Calculated properties

At the r2SCAN+U level, Fe3TiO6 [P1] shows a largest site-resolved magnetic moment of 3.95 Bohr magnetons and a FM stabilisation energy against the most favourable competing order of -91.4 meV per magnetic atom.
At the r2SCAN+rVV10 level, BiAgCs₂ [Cmcm, No. 63] (species: O2) shows an energy released on O₂ uptake of 5.65 eV per molecule and a relative mass taken up as O₂ in the first step of 4.1 %.